Compound	Symmetry	Functional	Remark	Magnetic moment [μB/formula unit]
CuZn7O8	Amm2	AM05	doubtful: the run may have ended in a false, metastable or unconverged electronic or spin state	0.00
Fe2Tl2F7	Imma, No. 74	DFT (r2SCAN)	another spin order may be lower	0.57
La2NiSe2S2	I4/mmm, No. 139	DFT (r2SCAN)	-	0.00
Ru2CoPt4Al	P4/mmm, No. 123	hybrid DFT (HSE06)	not the ground state	5.34
Rb2MgFe3F12	C2/m, No. 12	PBE+U	another spin order may be lower	4.00
Cu2NiGeSe4	C2, No. 5	DFT (r2SCAN)	-	0.00
Zn8Ga15WO32	R-3m, No. 166	r2SCANh	the magnetic order is undecided	3.00
TiTa2Nb2	C2/m, No. 12	DFT-PBEsol	-	0.00